We ran r2SCAN meta-GGA on tetragonal MgCa12Sr3 (No. 123) and found that its imaginary part of the interband dielectric function at 3 eV is 2.0 and its imaginary part of the interband dielectric function at 5 eV is 2.6. When tetragonal Cd4Ag2Na (No. 139) is calculated with r2SCAN meta-GGA, the imaginary part of the interband dielectric function at 0.5 eV is 131, the imaginary part of the interband dielectric function at 0.75 eV is 57, the imaginary part of the interband dielectric function at 1 eV is 46, the imaginary part of the interband dielectric function at 1.25 eV is 29, the imaginary part of the interband dielectric function at 1.5 eV is 16 and the imaginary part of the interband dielectric function at 2 eV is 11. We ran r2SCAN meta-GGA on TiAgAl6 (P-6m2) and found that its imaginary part of the interband dielectric function at 3 eV is 25 and its imaginary part of the interband dielectric function at 5 eV is 5.0. When Ta2AlB6 (P6/mmm) is calculated with r2SCAN meta-GGA, the imaginary part of the interband dielectric function at 3 eV is 16 and the imaginary part of the interband dielectric function at 5 eV is 8.4. We ran r²SCAN+U on cubic PtNiBa2O6 (No. 225) and found that its imaginary part of the interband dielectric function at 3 eV is 1.4 and its imaginary part of the interband dielectric function at 5 eV is 3.5. We ran r2SCAN meta-GGA on monoclinic Ru2La2Si (No. 15) and found that its imaginary part of the interband dielectric function at 3 eV is 17 and its imaginary part of the interband dielectric function at 5 eV is 8.6. We ran r2SCAN meta-GGA on tetragonal Au2NiMo (No. 99) and found that its imaginary part of the interband dielectric function at 3 eV is 17 and its imaginary part of the interband dielectric function at 5 eV is 7.4. We ran r2SCAN meta-GGA on orthorhombic NiMg14Y (No. 38) and found that its imaginary part of the interband dielectric function at 0.5 eV is 148, its imaginary part of the interband dielectric function at 0.75 eV is 96, its imaginary part of the interband dielectric function at 1 eV is 73, its imaginary part of the interband dielectric function at 1.25 eV is 45, its imaginary part of the interband dielectric function at 1.5 eV is 31 and its imaginary part of the interband dielectric function at 2 eV is 15. We ran r2SCAN meta-GGA on monoclinic SnIn3 (No. 12) and found that its imaginary part of the interband dielectric function at 3 eV is 5.6 and its imaginary part of the interband dielectric function at 5 eV is 1.1. We ran r²SCAN+rVV10 on AgBi2SnSe4 (P2/m) and found that its imaginary part of the interband dielectric function at 0.5 eV is 39, its imaginary part of the interband dielectric function at 0.75 eV is 16, its imaginary part of the interband dielectric function at 1 eV is 11, its imaginary part of the interband dielectric function at 1.25 eV is 14, its imaginary part of the interband dielectric function at 1.5 eV is 22 and its imaginary part of the interband dielectric function at 2 eV is 31. We ran r²SCAN+rVV10 on rhombohedral PdIr3La8Te4 (No. 166) and found that its imaginary part of the interband dielectric function at 3 eV is 17 and its imaginary part of the interband dielectric function at 5 eV is 9.2. When orthorhombic ordered Ta0.8125Nb0.1875 (No. 38) is calculated with r2SCAN meta-GGA, the imaginary part of the interband dielectric function at 0.5 eV is 18, the imaginary part of the interband dielectric function at 0.75 eV is 7.6, the imaginary part of the interband dielectric function at 1 eV is 7.0, the imaginary part of the interband dielectric function at 1.25 eV is 8.0, the imaginary part of the interband dielectric function at 1.5 eV is 7.8 and the imaginary part of the interband dielectric function at 2 eV is 6.7. We ran r2SCAN meta-GGA on orthorhombic Al3IrZr3 (No. 63) and found that its imaginary part of the interband dielectric function at 3 eV is 13 and its imaginary part of the interband dielectric function at 5 eV is 9.2. When tetragonal SnNiRh2 (No. 139) is calculated with r2SCAN meta-GGA, the imaginary part of the interband dielectric function at 3 eV is 13 and the imaginary part of the interband dielectric function at 5 eV is 6.1. When Zr5In (P-62m) is calculated with r2SCAN meta-GGA, the imaginary part of the interband dielectric function at 0.5 eV is 57, the imaginary part of the interband dielectric function at 0.75 eV is 68, the imaginary part of the interband dielectric function at 1 eV is 51, the imaginary part of the interband dielectric function at 1.25 eV is 45, the imaginary part of the interband dielectric function at 1.5 eV is 36 and the imaginary part of the interband dielectric function at 2 eV is 26. We ran r²SCAN+rVV10 on BiInSe2 (R-3m) and found that its imaginary part of the interband dielectric function at 0.5 eV is 20, its imaginary part of the interband dielectric function at 0.75 eV is 20, its imaginary part of the interband dielectric function at 1 eV is 25, its imaginary part of the interband dielectric function at 1.25 eV is 30, its imaginary part of the interband dielectric function at 1.5 eV is 41 and its imaginary part of the interband dielectric function at 2 eV is 45.